HSE06 + SOC gives the Hg₀.₅Cd₀.₅S₀.₆₂₅Se₀.₃₁₂₅Te₀.₀₆₂₅/InAs₀.₂₅P₀.₇₅ interface, pseudomorphic on InP(110) a VBO (Hg₀.₅Cd₀.₅S₀.₆₂₅Se₀.₃₁₂₅Te₀.₀₆₂₅ relative to InAs₀.₂₅P₀.₇₅) of -0.265 eV, a calculated bandgap of Hg₀.₅Cd₀.₅S₀.₆₂₅Se₀.₃₁₂₅Te₀.₀₆₂₅ of 0.757 eV and a calculated bandgap of InAs₀.₂₅P₀.₇₅ of 1.11 eV.
r2SCAN+rVV10 gives the 3C-Ag(110)/hexagonal AlN(112̄0) interface, coincidence cell 2 a shortest interatomic distance across the interface of 2.25 Å and an interfacial dipole energy of 0.253 eV.